First-principles data

intermetallic Ba₃Pd₄Zn₄ (space group I4̄3m) was studied in r2SCAN meta-GGA, where its energy above hull equals 46 meV/atom, its cohesive energy equals 3.10 eV/atom, its states at Fermi level equals 0.62 per eV per atom, its unenhanced Sommerfeld coefficient equals 15.9 mJ/(mol K²) and its density equals 7.10 g/cm³.

Within r2SCAN meta-GGA, YPdIn3 (space group Pnma) is found to have an energy above hull of 52 meV/atom, a cohesive energy of 3.69 eV/atom, a states at Fermi level of 0.40 per eV per atom, an unenhanced Sommerfeld coefficient of 4.75 mJ/(mol K²) and a density of 7.82 g/cm³.

Within r2SCAN meta-GGA, SrAg2Sn2 (space group I4/mmm) is found to have an energy above hull of 0.0 meV/atom, a cohesive energy of 3.19 eV/atom, a states at Fermi level of 0.32 per eV per atom, an unenhanced Sommerfeld coefficient of 3.70 mJ/(mol K²), a density of 7.00 g/cm³ and a formation energy with spin-orbit coupling of -0.381 eV/atom.

francium mercury fluoride (FrHg₂F₇) (space group Cmmm) was studied in r2SCAN+rVV10, where its energy above hull equals 29 meV/atom, its states at Fermi level equals 0.24 per eV per atom, its unenhanced Sommerfeld coefficient equals 5.7 mJ/(mol K²), its density equals 6.93 g/cm³ and its formation energy with spin-orbit coupling equals -1.672 eV/atom.

Ag3OsBr6Cl2 (space group C2/m) was studied in r2SCAN+rVV10, where its energy above hull equals 32 meV/atom, its cohesive energy equals 2.86 eV/atom, its states at Fermi level equals 0.13 per eV per atom, its unenhanced Sommerfeld coefficient equals 3.7 mJ/(mol K²), its density equals 5.60 g/cm³ and its formation energy with spin-orbit coupling equals -0.395 eV/atom.

Within r2SCAN meta-GGA, La₂Mo₂Ge₂C (space group C2/m) is found to have an energy above hull of 29 meV/atom, a cohesive energy of 5.49 eV/atom, a states at Fermi level of 0.28 per eV per atom, an unenhanced Sommerfeld coefficient of 4.55 mJ/(mol K²) and a density of 7.39 g/cm³.

Within r2SCAN meta-GGA, intermetallic YNiAl₂ (space group Cmcm) is found to have an energy above hull of 0.0 meV/atom, a cohesive energy of 4.67 eV/atom, a states at Fermi level of 0.38 per eV per atom, an unenhanced Sommerfeld coefficient of 3.56 mJ/(mol K²) and a density of 4.72 g/cm³.

InIr4Se8 (space group F-43m) was studied in r2SCAN meta-GGA, where its energy above hull equals 35 meV/atom, its cohesive energy equals 4.34 eV/atom, its states at Fermi level equals 0.64 per eV per atom, its unenhanced Sommerfeld coefficient equals 19.6 mJ/(mol K²), its density equals 8.38 g/cm³ and its formation energy with spin-orbit coupling equals -0.415 eV/atom.

intermetallic Sc₄OsHg₃ (space group P4/mmm) was studied in r2SCAN meta-GGA, where its energy above hull equals 6 meV/atom, its cohesive energy equals 3.72 eV/atom, its states at Fermi level equals 0.64 per eV per atom, its unenhanced Sommerfeld coefficient equals 12.08 mJ/(mol K²), its density equals 10.06 g/cm³ and its formation energy with spin-orbit coupling equals -0.571 eV/atom.

Within r2SCAN meta-GGA, lanthanum nickel silicide (La₃Ni₄Si₂) (space group C2/m) is found to have an energy above hull of 37 meV/atom, a cohesive energy of 5.00 eV/atom, a states at Fermi level of 0.79 per eV per atom, an unenhanced Sommerfeld coefficient of 16.74 mJ/(mol K²) and a density of 6.64 g/cm³.

VMn₂CoIr₂Ga₂ (space group P4̄m2) was studied in r2SCAN meta-GGA, where its energy above hull equals 0.0 meV/atom, its cohesive energy equals 4.92 eV/atom, its states at Fermi level equals 0.44 per eV per atom, its unenhanced Sommerfeld coefficient equals 8.24 mJ/(mol K²), its density equals 11.53 g/cm³ and its formation energy with spin-orbit coupling equals -0.441 eV/atom.

Within r2SCAN meta-GGA, lithium osmium oxide (LiOsO₄) (space group P2/c) is found to have an energy above hull of 15 meV/atom, a cohesive energy of 4.88 eV/atom, a states at Fermi level of 0.31 per eV per atom, an unenhanced Sommerfeld coefficient of 4.32 mJ/(mol K²), a density of 6.66 g/cm³ and a formation energy with spin-orbit coupling of -1.370 eV/atom.

YbCuPb (space group P63/mmc) was studied in r2SCAN meta-GGA, where its energy above hull equals 51 meV/atom, its cohesive energy equals 3.29 eV/atom, its states at Fermi level equals 0.80 per eV per atom, its unenhanced Sommerfeld coefficient equals 5.67 mJ/(mol K²), its density equals 10.91 g/cm³ and its formation energy with spin-orbit coupling equals -0.401 eV/atom.

LaZrPd4Al2 (space group P-6m2) was studied in r2SCAN meta-GGA, where its energy above hull equals 28 meV/atom, its cohesive energy equals 5.00 eV/atom, its states at Fermi level equals 0.71 per eV per atom, its unenhanced Sommerfeld coefficient equals 13.28 mJ/(mol K²) and its density equals 7.82 g/cm³.

Within r2SCAN+rVV10, intermetallic Ba₃InBi₃ (space group Pnma) is found to have an energy above hull of 0.0 meV/atom, a cohesive energy of 3.42 eV/atom, a states at Fermi level of 0.01 per eV per atom, an unenhanced Sommerfeld coefficient of 0.14 mJ/(mol K²), a density of 6.72 g/cm³ and a formation energy with spin-orbit coupling of -0.994 eV/atom.

Within r2SCAN meta-GGA, scandium cobalt silicide (ScCo₄Si₂) (space group P4₂/mnm) is found to have an energy above hull of 61 meV/atom, a cohesive energy of 5.06 eV/atom, a states at Fermi level of 0.66 per eV per atom, an unenhanced Sommerfeld coefficient of 10.92 mJ/(mol K²) and a density of 6.35 g/cm³.